Simulation summary

## AgPb2AuI6 (Pm, #6)
r2SCAN+rVV10 results
magnetization M: 0.00 μ_B/atom